Computed values

- MgZn3S4 (P-43m, #215): hybrid DFT (HSE06) magnetic moment 0.00 μB per formula unit
- KSrPuCl6 (P-31c, #163): r2SCAN+U magnetic moment 5.00 μB per formula unit
- RuIrAg2Al5 (Pmm2, #25): DFT-PBEsol (remark: another spin order may be lower) magnetic moment 0.70 μB per formula unit
- KBa3Hf2NbO10 (Amm2, #38): DFT (r2SCAN) magnetic moment 0.00 μB per formula unit
- TiMoB (Cmcm, #63): DFT (r2SCAN) magnetic moment 0.00 μB per formula unit
- YF5 (Cmmm, #65): DFT-PBE magnetic moment 0.00 μB per formula unit
- Hf7Ni6Sn7 (Amm2, #38): DFT-PBE magnetic moment 0.00 μB per formula unit
- Cs4La3CeTe8 (R-3m): r2SCAN+rVV10 magnetic moment 1.00 μB per formula unit